Calculated properties

Crystal, Symmetry, System, Functional, Remark, Result
Fr2AgAs, Cmcm, -, DFT-HSE06, -, "calculated smallest direct band-gap energy Eg,dir 1.26 eV; calculated Eg (with SOC) 1.27 eV; calculated min. direct gap (incl. SOC) 1.27 eV"
α-Al2O3, R-3c, Cu on Al's site, "the study of a defect (r2SCAN, against HSE06's band edges)", -, ΔEf of the defect at midgap under optimal growth conditions for its formation 0.25 eV
Y3RuO7, C2221, at 300 K, DFT-r2SCAN, -, third- to second-order force ratio F3/F2 in percent at classical thermal displacements 14; four-phonon scattering as a percentage of all scattering of heat-carrying phonons 19; percent of lattice heat conduction due to interband phonon tunneling 33
GaNbZr, P4/nmm, "neutral vacancy on the niobium sublattice (VNb), 24-atom simulation cell, with respect to the elemental phases", DFT-r2SCAN, -, energy of formation 2.5 eV
CTa2Zn2, R-3m, -, DFT-r2SCAN, -, ΔHf -0.3 eV/atom
FeKMn2O6, P-31m, -, r2SCAN+U, -, modulus of rigidity 31 GPa; Young's modulus of elasticity 79 GPa
Ba2BeNpS5, Cmc21, -, r2SCAN+rVV10, -, "calculated smallest direct band-gap energy Eg,dir 1.50 eV; calculated Eg (with SOC) 1.19 eV"
Ca2LaO6Ta, C2/m, -, DFT-PBEsol, -, min. optical phonon freq. at Γ (imag. as negative) -38.62 cm^-1; direction-averaged optical dielectric constant 4.510; zero-frequency electronic refractive index (directional average) 2.124
F6LaV, Fm-3m, -, DFT-HSE06, -, calculated energy band gap 3.6 eV
Cs4Se7Si4Te3, P2_13, temperature: 300, Boltzmann equation in r2SCAN+rVV10, -, orientation-averaged phonon thermal conductivity at 300 K from r²SCAN Boltzmann transport calculations 0.19 W m-1 K-1; minimum principal component of κph(300 K) from the BTE at the r²SCAN level 0.19 W m-1 K-1; r2SCAN Boltzmann-transport lattice thermal conductivity anisotropy (highest/lowest direction) at 300 K 1.00; mode-averaged phonon linewidth normalized by frequency at 300 K in r2SCAN with van der Waals corrections 5.7 %
α-O7Si2Y2(0 1 -1) slab, P-1, "O-terminated, with YO beneath, from the bulk band edges", DFT-HSE06, -, VBM depth below vacuum 7.5 eV
Cd3Mg2S5, R3m, -, DFT-r2SCAN, -, min. optical phonon freq. at Γ (imag. as negative) 31.45 cm^-1
BiCu3S4Sn, P-42m, -, r2SCAN+rVV10, -, average volume per atom 22 Å^3/atom
AsS3Si2Y6, C2/m, -, DFT-r2SCAN, -, real part ε1 of the complex permittivity for 633 nm light 4.9; imaginary dielectric function ε2(633 nm) 9.1
Ga2MnO8Sb, Cmmm, "neutral vacancy on the gallium sublattice (VGa), 24-atom supercell", r2SCAN+rVV10, -, DOS within ~0.4 eV of EF 0.390 states/eV per atom; spin polarization P close to the Fermi level 86.66 %; total spin moment ms of the cell 1 Bohr magnetons; largest local spin magnetic moment μ_spin 2.087 Bohr magnetons
Mg2Cd2ZnO5, Cm, -, B1WC, -, calculated minimum direct band gap 2.174 eV
Si, -, nitrogen-nitrogen pair (N_Si–N_i), DFT-HSE06, -, "pairing energy (Fermi level at the valence band maximum, positive = bound) 1.33 eV; pairing energy (Fermi level in the middle of the gap, positive = bound) 2.30 eV; pairing energy (Fermi level at the conduction band minimum, positive = bound) 1.80 eV; pairing energy (neutral defects, positive = bound) 2.30 eV"
TiCuSb, I4/mmm, "(001) surface, 20.1 Å film", DFT-r2SCAN, -, DOS within ~0.2 eV of EF 0.629 states/eV per atom
Ba2Cr2CuF14, C2/c, -, r2SCAN+U, -, minimum chromium–fluorine bond distance d_min 1.76 Å; minimum copper–fluorine bond distance d_min 1.83 Å; minimum barium–fluorine bond distance d_min 2.58 Å
AuCrSnSe3, Cmcm, -, DFT-r2SCAN, -, C44 19.6 GPa; C55 25.5 GPa; C66 27.0 GPa
O3SnTi, P2_1/m, "substitutional aluminum on the titanium site (AlTi), growth conditions most conducive to defect formation", r2SCAN+rVV10 with HSE06 band edges, -, formation energy with the Fermi level at midgap 0.13 eV
MgCu2-type Pt2Sr, -, -, DFT-r2SCAN, -, strontium 4d density of states at the Fermi energy per eV per strontium atom 0.30; platinum 5d density of states at the Fermi energy per eV per platinum atom 0.59
amorphous Si69Zr18Al13 oxynitride with 58% N, -, -, r2SCAN+rVV10, a learned potential made the glass, harmonic phonon specific heat at 100 K 0.184 J g⁻¹ K⁻¹; harmonic phonon specific heat at 150 K 0.315 J g⁻¹ K⁻¹; harmonic phonon specific heat at 200 K 0.431 J g⁻¹ K⁻¹; harmonic phonon specific heat at 250 K 0.530 J g⁻¹ K⁻¹; harmonic phonon specific heat at 300 K 0.612 J g⁻¹ K⁻¹; harmonic phonon specific heat at 400 K 0.732 J g⁻¹ K⁻¹
RhPd2PtGe2, Pmc21, -, DFT-r2SCAN, -, rhodium 4d density of states at the Fermi energy per eV per rhodium atom 0.48; palladium 4d density of states at the Fermi energy per eV per palladium atom 0.14; platinum 5d density of states at the Fermi energy per eV per platinum atom 0.17; germanium 4s density of states at the Fermi energy per eV per germanium atom 0.032; germanium 4p density of states at the Fermi energy per eV per germanium atom 0.17